Computed values

We ran HSE06+BSE on Al1 C1 O1 Sc1 (#186) (-0.8% [1-100] uniaxial strain) and found that its E_b (lowest direct exciton) is 0.341 eV and its BSE refractive index at 589 nm is 3.021.